Simulation summary

Task: estimate the SevenNet-l3i5 (machine-learned potential) result for AlGa2In2As2P3 (#8).
Answer: conventional cell volume (20 atoms) 480.2 Å³

Task: estimate the r²SCAN result for PuCrZnO6 (#163).
Answer: unit cell volume 204.1 Å³ and number of atoms in the cell 18

Q: What does r²SCAN give for RhCs3ClF5 (#8)?
A: The unit cell volume is 548.2 Å³, the number of formula units Z is 2 and the volume per atom is 27.41 Å³.

Q: What does PET-OMat-S (machine-learned potential) give for PdPt4Ti5 (#123)?
A: The unit-cell volume (Z = 1) is 155.4 Å³.

Task: estimate the rev-vdW-DF2 result for Zr2B2Bi (R-3m).
Answer: volume of the conventional unit cell (hexagonal axes, Z = 3) 236.7 Å³

Q: What does r²SCAN give for Ni15Mn4Si (#123)?
A: The unit cell volume is 220.4 Å³, the number of atoms in the cell is 20 and the volume per atom is 11.02 Å³.

Task: estimate the BEEF-vdW result for SnCdCu2Se2Te2 (#42).
Answer: cell volume V 929.4 Å³ and number of formula units Z 4

Task: estimate the r2SCAN+U result for CrFeO3 (#155).
Answer: unit cell volume (hexagonal axes, 30 atoms) 298.5 Å³